Simulation summary

Task: estimate the r2SCAN+rVV10 result for PbAu₂O₅ (space group P1̄).
Answer: cell volume V 250.7 Å³ and number of atoms in the cell 16

Q: What does DFT-PBE give for K2Pb3P (space group R-3m)?
A: The unit cell volume (hexagonal axes, 18 atoms) is 582.7 Å³.